Computed values

formula & space group & method & unit cell volume (4 atoms) [Å³] & volume per atom [Å³] \\
\hline
B2NP & P-4m2 & r²SCAN & 34.83 & 8.707 \\